Simulation summary

At the r2SCAN meta-GGA level, pyrite-type RuO2 shows a conventional cell volume (12 atoms) of 113.6 Å³ and a volume per atom of 9.470 Å³.
According to SCAN+rVV10, 1T-TaTe2 [P-3m1] has a conventional cell volume of 80.93 Å³ and a number of atoms in the cell of 3.
At the HSE06 hybrid DFT level, tetragonal NaAlSe2 [I-42d] shows a conventional cell volume of 424.8 Å³ and a number of formula units Z of 4.
According to r2SCAN meta-GGA, cubic RaSrCaFeSe6 [F-43m] has a conventional cell volume (40 atoms) of 1114 Å³.
According to rev-vdW-DF2, tetragonal CaCuSi3 [I4mm] has a conventional cell volume of 169.7 Å³ and a number of atoms in the cell of 10.
According to r2SCAN meta-GGA, monoclinic La3IrPt [C2/m] has a conventional cell volume (20 atoms) of 621.6 Å³.
According to PW91, tetragonal TiMoC [I-4m2] has a conventional cell volume of 156.6 Å³ and a number of atoms in the cell of 12.
At the DFT (PBEsol) level, orthorhombic Ni2CuSn [Pmmn] shows a conventional cell volume (8 atoms) of 102.4 Å³ and a volume per atom of 12.79 Å³.
At the rVV10 level, ReNiPdSe6 [P312] shows a conventional cell volume (9 atoms) of 187.4 Å³.
According to r2SCAN meta-GGA, trigonal TlCoTe2 [P-3m1] has a conventional cell volume (Z = 1) of 102.8 Å³.
According to r²SCAN+rVV10, hexagonal TlYSe2 [P63/mmc] has a conventional cell volume of 228.3 Å³ and a number of atoms in the cell of 8.
According to r²SCAN+rVV10, tetragonal CuGeSbTe [P-421m] has a conventional cell volume of 430.2 Å³ and a number of formula units Z of 4.
At the r2SCAN meta-GGA level, rhombohedral Cs3WO3F3 [R3] shows a conventional cell volume (hexagonal axes, 30 atoms) of 648.9 Å³.
According to r2SCAN meta-GGA, β-Zr [Im-3m] (remark: doubtful) has a conventional cell volume (2 atoms) of 45.94 Å³.
According to r²SCAN+rVV10, hexagonal Sr2HfS3 [P63/mmc] has a conventional cell volume (12 atoms) of 269.2 Å³.
According to SevenNet-0 (machine-learned potential), calcite CaCO3 [R-3c] has a conventional cell volume (hexagonal axes) of 380.7 Å³ and a number of atoms in the cell of 30.
At the r2SCAN meta-GGA level, Fe32AsS31 [P4mm] shows a conventional cell volume of 1252 Å³ and a number of formula units Z of 1.
At the DFT (PBEsol) level, orthorhombic Cr3Al2B2 [Cmmm] (remark: not the ground state) shows a conventional cell volume (Z = 2) of 145.7 Å³.
According to DFT (PBE), orthorhombic B7C2N7 [Fmm2] has a conventional cell volume of 787.8 Å³, a number of formula units Z of 4 and a volume per atom of 12.31 Å³.
According to MACE-MPA-0 (machine-learned potential), Pb7SSe4Te2 [R-3m] has a conventional cell volume (hexagonal axes) of 1310 Å³ and a number of atoms in the cell of 42.
According to r2SCAN meta-GGA, monoclinic Li3Ru4O9 [C2/m] has a conventional cell volume of 319.4 Å³ and a number of formula units Z of 2.
At the HSE06 hybrid DFT level, orthorhombic Ti2ZnGe3 [Amm2] shows a conventional cell volume (12 atoms) of 187.0 Å³.
According to r²SCAN+rVV10, orthorhombic Li3AlSb2 [Cmce] has a conventional cell volume of 1075 Å³ and a number of atoms in the cell of 48.
According to r2SCAN meta-GGA, L10 NiPt [P4/mmm] has a conventional cell volume of 26.24 Å³ and a number of atoms in the cell of 2.
At the PET-OMAD-S (machine-learned potential) level, A15 Nb3Te shows a conventional cell volume of 143.3 Å³ and a number of formula units Z of 2.
At the DFT-LDA level, TaNb3O8 [P2/m] shows a conventional cell volume (12 atoms) of 137.4 Å³.
According to PET-OMat-S (machine-learned potential), Zr2WGe6 [C222] has a conventional cell volume of 311.5 Å³, a number of formula units Z of 2 and a volume per atom of 17.30 Å³.
According to r²SCAN+rVV10, monoclinic Pd3Cl8 [C2/m] has a conventional cell volume of 527.1 Å³ and a number of atoms in the cell of 22.
According to r2SCAN meta-GGA, orthorhombic Mo5Sn [Cmmm] has a conventional cell volume (Z = 2) of 195.7 Å³.
At the r2SCAN meta-GGA level, trigonal Pb3SnCd2Se6 [P-3m1] shows a conventional cell volume of 644.6 Å³ and a number of formula units Z of 2.
At the MACE-MPA-0 (machine-learned potential) level, orthorhombic Ta2W2C3N [Fmm2] shows a conventional cell volume of 343.8 Å³, a number of formula units Z of 4 and a volume per atom of 10.74 Å³.
At the r2SCAN meta-GGA level, orthorhombic SrCa2Rh [Cmcm] shows a conventional cell volume (16 atoms) of 513.8 Å³.